At the r2SCAN meta-GGA level, the (100) surface plane of thoreaulite (SnTa2O6) (outermost layer a half layer of Sn, subsurface O, from the bulk band edges) shows a surface ionization energy of 5.2 eV.